Simulation summary

formula  method  electronic heat capacity coefficient γ [mJ/(mol K²)]
tetragonal FeSi2  PBEsol+DMFT  2.532